Simulation summary

Formula, Symmetry, Theory, Density [g/cm³], Energy above competing phases [meV/atom], Cohesive energy [eV/atom]
ZrRhAlO5, P21/c, r²SCAN, 6.08, 52, 6.29